{"formula": "zinc-blende CdTe", "sg": "F-43m", "xc": "SCAN", "formation energy from the elements [eV atom⁻¹]": -0.49, "measured": "formation enthalpy = -24 kcal/mol (300 K)"}
{"formula": "Zr₄Ge₂CN", "sg": "No. 164", "xc": "r2SCAN", "formation energy from the elements [eV atom⁻¹]": -1.09}
{"formula": "Mg2Rh4Zn3", "sg": "C2/m", "xc": "r2SCAN", "formation energy from the elements [eV atom⁻¹]": -0.40}
{"formula": "Na₂BaSi₄", "sg": "No. 46", "xc": "r2SCAN", "formation energy from the elements [eV atom⁻¹]": -0.24}
{"formula": "TiVGaN", "sg": "No. 164", "xc": "r2SCAN", "formation energy from the elements [eV atom⁻¹]": -1.09}
{"formula": "Ta₄AuC₃", "sg": "No. 194", "xc": "PBEsol", "formation energy from the elements [eV atom⁻¹]": -0.60}
{"formula": "La₃HgO₂", "sg": "No. 12", "xc": "r2SCAN", "formation energy from the elements [eV atom⁻¹]": -2.21}
{"formula": "strontium magnesium tetrafluoride", "sg": "No. 4", "xc": "PBEsol", "formation energy from the elements [eV atom⁻¹]": -3.72}
{"formula": "Rb₃NaNb₄(PO₄)₈", "sg": "No. 1", "xc": "HSE06", "formation energy from the elements [eV atom⁻¹]": -2.50}
{"formula": "Fe₂Al₃Ga", "sg": "No. 5", "xc": "TPSS", "formation energy from the elements [eV atom⁻¹]": -0.29}
{"formula": "Sc₂InSbO₆", "sg": "No. 146", "xc": "HSE06", "formation energy from the elements [eV atom⁻¹]": -2.50}
{"formula": "Hf₂PNS", "sg": "No. 166", "xc": "r²SCAN+rVV10", "formation energy from the elements [eV atom⁻¹]": -1.70}